First-principles data

crystal  symmetry  system  lab value  method  remark  computed band gap [eV]
cubic CoPt3  Pm-3m  spins parallel  -  MS0  -  0.00
Sc2GeTe  P63/mmc  +2.4% uniaxial strain along [11-20]  -  r²SCAN  -  0.00
tetragonal Rb3TiF7  P4/mbm  -  -  HSE06  -  5.28
triclinic C11H20N2O3  P1  at 2 GPa  -  SCAN0  -  7.48
hexagonal Cu3Ag  P-6m2  -  -  HISS  -  0.00
CuAu-type CuInS2  -  +1.6% biaxial strain in the (001) plane  unstrained CuInS2 (tetragonal, I-42d): band gap = 1.5 eV (direct)  GW (G0W0 from HSE06)  -  0.93
trigonal Ta2Ru  P-3m1  -  -  r²SCAN  -  0.00
triclinic TmWO4Br  P-1  -  -  HSE06  4f levels left out  3.67
monoclinic YSc3Al2N6  P2/m  -  -  HISS  -  2.00
orthorhombic Ti4Sb2P  Pbam  -  -  r²SCAN  -  0.00
cubic MgSc6S8  Fm-3m  -  -  HSE06  -  0.00
tetragonal CuAgCl2  P-4m2  -  -  B3PW91  -  2.32